Calculated properties

| Compound | Space group | Case | Theory | Remark | Result |
|---|---|---|---|---|---|
| PbNb3S6 | P63/mcm, #193 | - | r2SCAN + SOC | The undoped crystal's own electrons and holes change the coefficient by 10 μV/K or more up to 10²¹ per cm³ at 300 K, up to 10²¹ at 600 K and up to 10²¹ at 900 K, and the second set's often at heavier doping and lower temperature too. Those values hang on the overlap, and on giving electrons and holes the same relaxation time. r2SCAN can close a real gap. HSE06 gives these bands no gap | undoped conductivity over relaxation time (a, 300 K) 140 ×10¹⁸ per Ω m s; undoped conductivity over relaxation time (a, 600 K) 130 ×10¹⁸ per Ω m s; undoped conductivity over relaxation time (a, 900 K) 130 ×10¹⁸ per Ω m s; undoped conductivity over relaxation time (c, 300 K) 5.4 ×10¹⁸ per Ω m s; undoped conductivity over relaxation time (c, 600 K) 5.4 ×10¹⁸ per Ω m s; undoped conductivity over relaxation time (c, 900 K) 5.3 ×10¹⁸ per Ω m s |
| Mg2ScO4 | I4/mmm, #139 | - | r2SCAN meta-GGA | - | formation energy -2.4 eV/atom |
| Sn2SeTe | Cm, #8 | +1% strain along [100], no Poisson relaxation | rev-vdW-DF2 | doubtful: the gap is so narrow that the bands may be inverted | hole mass (harmonic mean over directions) 0.141 m_e |
| Cm2MoN4 | Fddd, #70 | - | r2SCAN meta-GGA | - | volume 16 Å³/atom |
| GaN (000-1) with a ScB2 overlayer | - | - | r2SCAN with HSE06 band edges | this method failed its lab check | electron barrier -1.00 eV; hole barrier 4.15 eV |
| ZnAu2F8 | P21/c, #14 | Li substituting for Zn | r2SCAN with HSE06 band edges | further charges may be stable | unpaired electrons (charge 0) 1; unpaired electrons (charge -1) 0.00 |
| monolayer PdS2 on PdBi2 | - | - | r2SCAN+rVV10 | - | unrelaxed work of separation 0.393 J/m²; spacing 3.101 Å; work function of the contact 3.811 eV; change of vacuum level on adding the sheet 0.595 eV |
| YThAsO2 | C2/m, #12 | - | r2SCAN+rVV10 | - | density 7.72 g/cm³; energy above competing phases 119 meV/atom; cohesive energy 7.05 eV/atom |
| Y6Mg9Co2 | Pnnm, #58 | - | r2SCAN meta-GGA | - | formation energy -0.1 eV/atom |
| amorphous Ge50Te34S16 (at.%) | - | - | r2SCAN+rVV10 | a learned potential made the glass | density 4.978 g/cm³; Young's modulus 31.5 GPa; mean coordination 3.03; mean bond length 2.590 Å; formation energy -0.00346 eV/atom |
| CsRb2Pb2F7 | C2/m, #12 | - | r2SCAN meta-GGA | - | electron mass (along c) 0.58 m_e; electron mass (along b) 0.88 m_e; electron mass (normal to the bc plane) 0.93 m_e |
| Y2Pd4Al3 | Cmce, #64 | - | r2SCAN meta-GGA | - | interband ε2 (0.5 eV) 84; interband ε2 (0.75 eV) 57; interband ε2 (1 eV) 32; interband ε2 (1.25 eV) 27; interband ε2 (1.5 eV) 22; interband ε2 (2 eV) 14 |
| CuAuZnSiSe4 | I-4, #82 | - | r2SCAN+SOC | - | electron effective mass 0.09 m_e |
| FePtBr6 | C2/c, #15 | - | r2SCAN+U+rVV10 | - | hole density of states mass 9.7 m_e; effective density of valence states at 300 K 7.6e+20 per cm³; distance to the next valence band of its spin 0.15 eV |
| BiIn3Te6 | P21/m | interstitial Te, in the growth that favours it most | r2SCAN+rVV10 with HSE06 band edges | further charges may be stable | formation energy with Fermi level at valence band top (charge 0) 0.65 eV; formation energy with Fermi level at valence band top (charge -2) 1.56 eV |
| Sr4IrO6 | R-3c, #167 | - | HSE06 hybrid DFT | - | theoretical band gap 1.4 eV |
| WN2(10-11) | P6422, #181 | thickness t = 15.8 Å | r2SCAN meta-GGA | - | mean distance to the nearest neighbour 1.799 Å; distance between the film's outermost nuclei 14.73 Å; shortest distance between two atoms 1.697 Å |
| Ga2Al2P3Sb | P3m1, #156 | - | HSE06 hybrid DFT | doubtful: it includes the strain energy of another functional's geometry | formation energy -0.5 eV/atom |
| Al3PAs2 | I-4m2, #119 | biaxially strained by +1.6% in the (110) plane, cell otherwise fixed | GFN1-xTB (tight binding) | - | energy relative to the unstrained cell 4.914 meV/atom; mean in-plane stress, positive in tension 2.194 GPa |
| Ca2SrCl6 | P-62m | - | HSE06 hybrid DFT | - | lowest optical phonon at the zone centre (negative if imaginary) -85.46 cm⁻¹ |
| Ca5Sb2Te2 | Cmce | - | r2SCAN+rVV10 | - | rms displacement along one axis at 0 K (Ca) 0.056 Å; rms displacement along one axis at 0 K (Sb) 0.039 Å; rms displacement along one axis at 0 K (Te) 0.043 Å |
| TaTiSi2 | Pmc21, #26 | 2/2 SL | MACE-MPA-0 (machine-learned potential) | - | volume 15 Å³/atom |
| MgV4AlC2 | P-6m2 | - | r2SCAN meta-GGA | - | resistivity from phonons at 300 K (in the basal plane) 32.99 μΩ cm; resistivity from phonons at 300 K (along c) 108.0 μΩ cm; electron-phonon coupling constant λ 0.425; electrons' mean free path at 300 K 4.689 nm |
| Fe2MnGa | P4/mmm | - | r2SCAN meta-GGA | - | magnetisation 1.88 T; spin polarisation at Fermi level -68 % |